SrLa7Cu4Sn4O24 (Pm, No. 6); DFT (r2SCAN); volume of the conventional unit cell 515.2 Å³; number of atoms in the cell 40
BaSrCuZn (R3m); DFT (LDA); unit cell volume (hexagonal axes) 373.9 Å³; number of atoms in the cell 12